First-principles data

Crystal & Symmetry & Functional & Result \\
\hline
Ge3Si & P-6m2 & DFT (LDA) & unit cell volume 174.5 Å³; number of atoms in the cell 8 \\
Zr$_{3}$NiRh$_{2}$ & Cmmm & DFT (r2SCAN) & unit cell volume (Z = 2) 206.6 Å³ \\
La$_{5}$Ni$_{2}$Zn & I4/mcm & DFT (r2SCAN) & unit cell volume (Z = 4) 863.7 Å³; volume per atom 26.99 Å³ \\
calcium peroxide (CaO$_{2}$) & C2/c & DFT (LDA) & unit cell volume 143.7 Å³; number of formula units Z 4; volume per atom 11.98 Å³ \\
CsNbN2 & Fd-3m & r2SCAN+rVV10 & unit cell volume 697.9 Å³; number of atoms in the cell 32 \\
Sc$_{3}$In$_{2}$N$_{5}$ & Pm & DFT (r2SCAN) & unit cell volume 1037 Å³; number of formula units Z 8 \\
MgErIr$_{4}$ & F-43m & AM05+U & unit cell volume (24 atoms) 401.4 Å³ \\
CoPt$_{2}$Al$_{2}$ & Imm2 & DFT (r2SCAN) & unit cell volume (Z = 2) 137.4 Å³ \\
Li2ZnGe & F-43m & MACE-MPA-0 (machine-learned potential) & unit cell volume (16 atoms) 233.0 Å³ \\
Rb$_{3}$VOF$_{5}$ & I4mm & r2SCAN+U & unit cell volume (20 atoms) 370.0 Å³ \\
W$_{2}$MoO$_{9}$ & Cmmm & SevenNet-l3i5 (machine-learned potential) & unit cell volume (24 atoms) 375.2 Å³ \\
Ac$_{2}$BiSb & R-3m & r2SCAN+rVV10 & unit cell volume (hexagonal axes, 12 atoms) 475.4 Å³; volume per atom 39.62 Å³ \\
ZrIrRhIn & I-4m2 & HSE12s & unit cell volume 133.9 Å³; number of atoms in the cell 8; volume per atom 16.74 Å³ \\
VO2F & Pc & DFT (r2SCAN) & unit cell volume (16 atoms) 196.8 Å³ \\
MgHgZn$_{3}$Te$_{5}$ & R3m & PBE+D3 & unit cell volume (hexagonal axes) 934.1 Å³; number of atoms in the cell 30 \\
Au$_{2}$Ag$_{2}$Ga & Cmcm & DFT-PBEsol & unit cell volume 343.8 Å³; number of atoms in the cell 20 \\
TaV3Zn2C2 & P3m1 & r2SCAN+SOC & unit cell volume 99.88 Å³; number of atoms in the cell 8; volume per atom 12.48 Å³ \\
HfZr$_{3}$N$_{4}$ & I4/mmm & DFT (r2SCAN) & unit cell volume 191.0 Å³; number of formula units Z 2; volume per atom 11.94 Å³ \\
Zn3STe2 & Imm2 & DFT (r2SCAN) & unit cell volume 303.4 Å³; number of atoms in the cell 12 \\
tantalum disilicide (TaSi$_{2}$) & Cmcm & DFT (LDA) & unit cell volume (12 atoms) 175.0 Å³ \\
Mn$_{2}$Co$_{3}$ & R-3m & DFT (r2SCAN) & unit cell volume (hexagonal axes, Z = 3) 179.3 Å³ \\
Ni$_{2}$H & P-3m1 & DFT-PBEsol & unit cell volume (3 atoms) 22.75 Å³ \\
BaSrCaMoO$_{6}$ & F-43m & DFT (r2SCAN) & unit cell volume (40 atoms) 576.4 Å³ \\
face-centered cubic palladium & - & BEEF-vdW & unit cell volume (4 atoms) 63.07 Å³ \\